First-principles data

Crystal; Space group; Functional; Phonon contribution to the basal-plane electrical resistivity at 300 K [μΩ·cm]; c-axis ρ_e-ph at 300 K [μΩ·cm]; Electron-phonon interaction constant lambda; Electron mean free path at 300 K [nm]
Hf3TiAl2C2; P3m1; r2SCAN; 11.07; 44.45; 0.213; 12.11